Si2N2O (Cmc21), B on Si's site next to F on O's site / PBE0 (remark: B_Si–F_O(-2) is lower with its parts further apart; the host may rearrange around B_Si–F_O(-2)) / Eb (B_{Si}[1−] + F_{O}[1−] ⇌ (B_{Si}–F_{O})[2−], > 0 is attractive): -1.47 eV